| Compound | Space group | System | Theory | Remark | Work function φ [eV] |
|---|---|---|---|---|---|
| (211) intermetallic ZrFeCo surface | Imma | - | r2SCAN | - | 3.87 |
| (110) full-Heusler MnCu₂In surface | - | 4.3 Å thick layer | AM05 | - | 4.19 |
| (211) intermetallic Mn₈Ir surface | I4/mmm | - | r2SCAN | - | 4.01 |
| (100) intermetallic Y₂Au₂Pb surface | P4₂/mnm | 15.9 Å thick layer | HSE06 | - | 3.51 |
| (11-20) Sc₃Ru₃Ge₂B surface | P-62m | top layer Sc, then 2 Ru | r2SCAN | - | 3.63 |
| intermetallic ScPd₂Cu | - | (100) film, thickness ≈ 10 Å, indexed as {110} in the underlying tetragonal cell, Mn substituted for the outermost Cu | HSE06 | - | 3.91 |
| TiPt | - | (110) film, about 8 Å thick, with Au for the outermost Pt | HSE06 | - | 4.30 |
| gadolinium nickel phosphide GdNiP | P6₃/mmc | (10-10) surface, top layer 0.5 Gd (out of 2 Gd), then Ni (out of NiP), P (out of NiP), 1.5 Gd (out of 2 Gd) and NiP | r2SCAN | - | 2.86 |
| nickel rhodium phosphide NiRhP₆ | C2/m | (010) surface | r2SCAN | - | 5.22 |
| MnSeTe | - | sheet, two layers, turned 180°, Se over Se | mTASK | doubtful | 4.57 |
| (101) intermetallic SrTiPt₂Al surface | I-4m2 | top layer half a layer of Sr, then Al | r2SCAN | - | 2.80 |
| (100) intermetallic YZrBi surface | I4/mmm | 4.3 Å thick layer | mBEEF | - | 3.63 |
| (100) intermetallic Sc₂Cu₂In surface | P4/mbm | 14.3 Å thick layer | r2SCAN+SOC | - | 3.42 |
| niobium vanadium carbide Nb₂VC₂ | C2/m | (001) surface, top layer V, then NbC | r2SCAN | - | 3.21 |
| SrRu4Sb12 | Im-3 | (110) surface, ending in half a plane of Sb over Sb | r2SCAN | - | 4.60 |
| (110) intermetallic Mg₃Cr₂Al₁₈ surface | Fd-3m | top layer half a layer of MgCr, then 2 Al | r2SCAN | - | 4.09 |